First-principles data

| crystal | space group | system | expt. | method | remark | formation energy [eV/atom] |
|---|---|---|---|---|---|---|
| V6CrCo | Cmmm | - | - | r2SCAN | - | 0.0 |
| TaGa2Cu2Se5 | P1, no. 1 | - | - | r2SCAN+rVV10 | - | -0.5 |
| AgNaCsCl3 | P21/m, no. 11 | - | - | r2SCAN+rVV10 | - | -1.7 |
| SiGeSe2S2 | P1, no. 1 | (1+1) SL | - | MS-PBEl | doubtful: it includes the strain energy of another functional's geometry | -0.4 |
| perovskite RhGdO3 | - | - | - | BEEF-vdW | - | -2.1 |
| Hf2RuPdAs2 | I-42d | - | - | HSE06 | - | -1.0 |
| Fe8Mo3Nb | P3m1, no. 156 | - | - | r2SCAN | - | 0.1 |
| LaPt2Sb2 | P21/m | - | - | r2SCAN | - | -1.0 |
| Mg2Na2SbP | P4mm, no. 99 | (1+1) SL | - | r2SCAN | - | -0.7 |
| PtBaSbO6 | P312, no. 149 | - | - | r2SCAN | - | -1.6 |
| MoRuNb2 | P4/mmm, no. 123 | - | - | PET-OMat-S (machine-learned potential) | - | -0.2 |
| C28H22N4 | P-1 | - | - | r2SCAN+rVV10 | - | 0.0 |
| Ca2Ir4AlGe3 | P-4m2 | - | - | r2SCAN | - | -0.8 |
| Ni2Pr6N | P21/c, no. 14 | - | - | r2SCAN | - | -0.4 |
| V2O5 | C2/m | - | V2O5 (Pmmn): formation enthalpy -373 kcal/mol (298 K) | r2SCAN+rVV10 | - | -2.5 |
| Al2NbTi2 | Cmmm, no. 65 | - | - | r2SCAN | - | -0.3 |